DFT results

Calculations on Sr(SCN)₂ (strontium thiocyanate) (C2/c, No. 15) with r2SCAN yield a binding energy Eb of the Frohlich hole polaron of 142 meV and an electron Fröhlich polaron binding energy of 136 meV.